Calculated properties

Crystal & Symmetry & System & Theory & Change in cell volume [%] \\
\hline
Be2SnPbAs4 & I-4 & at 3 GPa & hybrid DFT (HSE06) & -4.085 \\
FeMn4 & I4/m & at 8 GPa & DFT (PBEsol) & -3.461 \\